DFT results

At the DFT-r2SCAN level, ordered Rb₀.₇₅K₀.₂₅Na₀.₅Li₀.₅Te in Fmm2, orthorhombic shows a unit cell volume (48 atoms) of 1663 Å³. According to EAM (force field), Co₂PdPt₂ in C2/m, monoclinic has a unit cell volume (Z = 2) of 132.7 Å³ and a volume per atom of 13.27 Å³. According to DFT-r2SCAN, LaY in P63/mmc has a unit cell volume of 141.3 Å³, a number of formula units Z of 2 and a volume per atom of 35.32 Å³. At the DFT-PBEsol level, HfZr2N3 in P-3m1 shows a unit cell volume (Z = 2) of 139.7 Å³ and a volume per atom of 11.64 Å³. At the DFT-r2SCAN level, NbMnAs in P6̄2m, hexagonal shows a unit cell volume of 136.3 Å³ and a number of formula units Z of 3. At the DFT-PBEsol level, K₂TiMoO₆ in Amm2, orthorhombic shows a unit cell volume (20 atoms) of 249.8 Å³. According to MS-B86bl, CaY₂Pt₂Au in I4mm, tetragonal has a unit cell volume (Z = 4) of 531.0 Å³. At the DFT-HSE06 level, Cu2Al2SeSTe2 in C2 shows a unit cell volume (16 atoms) of 381.1 Å³ and a volume per atom of 23.82 Å³.